First-principles data

Crystal & Space group & System & Method & Result \\
\hline
AlCr2VO6 & R3 & - & r²SCAN & heat of formation -2.7 eV atom⁻¹ \\
H-type La2Si2O7 & - & uniaxial strain ε = -1.6% along [010] & DD-RSH-CAM & calculated minimum direct band gap 8.671 eV \\
chalcopyrite ZnSiN2 & - & p-type transport & r2SCAN with spin–orbit coupling & thermoelectric power (TEP) at 600 K with doping of 1e+18 per cubic centimetre 771 uV/K; thermoelectric power (TEP) at 600 K with doping of 1e+19 per cubic centimetre 573 uV/K; thermoelectric power (TEP) at 600 K with doping of 1e+20 per cubic centimetre 377 uV/K; thermoelectric power (TEP) at 600 K with doping of 1e+21 per cubic centimetre 199 uV/K \\
orthorhombic La2Zn3In5 & Ibam, orthorhombic & - & r²SCAN & small-sphere absorption in water over the 400–700 nm range 12 μm²/μm³; small-sphere absorption in water over the 700–1350 nm range 4.2 μm²/μm³ \\
1T-HfSe2 & - & Al_Hf center, in the growth environment that most promotes this defect & r2SCAN+rVV10 with HSE06 band edges & E_f(q = 0, EF = E_VBM) 1.00 eV; E_f(q = -1, EF = E_VBM) 1.02 eV \\
monoclinic Ge2VO6 & C2/c, monoclinic & - & r2SCAN+DMFT on the frontier bands at 600 K & z component of the instantaneous local moment in frontier-band DMFT 1 μ_B \\
triclinic C6H4AgN5 & P-1, triclinic & - & r2SCAN+rVV10 & distance to the convex hull 303 meV/atom; atomisation energy per atom 5.02 eV atom⁻¹; density 2.56 g/cm³ \\
SrCaO2 & P4/mmm & - & r2SCAN+D3(BJ) & relative permittivity εr (electronic contribution, averaged over directions) 3.536; static refractive index n(0) averaged over directions 1.881; birefringence Δn (ne − no) 0.000 \\
monoclinic Mn3Bi2Se2 & C2/m, monoclinic & - & r²SCAN & volume per atom 23 Å³ per atom \\
tetragonal La4Cu2O & I4/mmm, tetragonal & - & optB86b-vdW+U & volume per atom 25 Å³ per atom \\
trigonal Sn2BiF & P3m1, trigonal & - & r2SCAN+rVV10 & volume per atom 30 Å³ per atom \\
orthorhombic TiP2 & Pnma, orthorhombic & - & r²SCAN & average linear thermal expansion coefficient at 1000 K 11.7 ppm/°C; average linear thermal expansion coefficient at 1300 K 11.8 ppm/°C \\
orthorhombic BaIn2Te2S2 & Cccm, orthorhombic & (001) face, terminated by a half layer of Ba, with Te beneath, from the bulk band edges & r2SCAN+rVV10 & surface ionization potential 4.5 eV \\
monoclinic NaZnUN3 & P21/m, monoclinic & - & r²SCAN & hole effective mass mh* at 5° to the [101] axis 0.59 m0; hole effective mass along the b axis 2.3 m0; hole effective mass mh* at 14° to the [10−1] axis 16 m0 \\
cubic Cu3TaTe4 & P-43m, cubic & Ti_Ta center & r2SCAN+rVV10 with HSE06 band edges & ε(0/-1) − Ev 0.10 eV; Ec − ε(0/-1) 1.62 eV \\
triclinic C32H34N2O2S2 & P-1, triclinic & - & r2SCAN+rVV10 & electron effective mass along [100] 1.0 m0 \\
tetragonal LaNi4Zn8 & I4/mmm, tetragonal & - & r²SCAN & resistivity ρ at 300 K 27 μΩ·cm \\
M-type LuTaO4 & C2/c & Sb substituting for Lu, 1 in 4 & PBEsol & calculated width of the largest electronic gap close to EF 2.695 eV; calculated energy gap between occupied and unoccupied states 2.695 eV \\
hexagonal Co2Al3 & P63/mmc, hexagonal & at a pressure of 6 GPa & PBEsol+DMFT & largest lasting magnetic moment of any d shell in the paramagnetic regime 0.191 μ_B; largest instantaneous d-shell magnetic moment 1.330 μ_B; m*/m_band 1.345 \\
Ni2ZnGe2 & P-3m1 & - & r²SCAN & C11 196 GPa; C12 91.5 GPa; C13 93.2 GPa; C33 321 GPa; C44 49.3 GPa; C14 0.8 GPa \\
monoclinic AgPtO2 & P2/m, monoclinic & V_O center, Wyckoff position 2m (0.27, 0, 0.37) & DD-RSH-CAM & ε(0/-1) − Ev 0.99 eV; Ec − ε(0/-1) 0.99 eV; ε(-1/-2) − Ev 1.82 eV; Ec − ε(-1/-2) 0.17 eV \\
monoclinic Fe2VO5 & C2/c, monoclinic & - & r2SCAN+U & density 4.90 g/cm³; formation energy with respect to competing phases 30 meV/atom \\
rhombohedral RbPd2Te3 & R-3m, rhombohedral & (0001) face & r2SCAN+rVV10 & surface energy σ 0.2 J m⁻² \\
tetragonal ZrTaAs & I4/mmm, tetragonal & - & r²SCAN & N(EF) 0.45 per eV per atom \\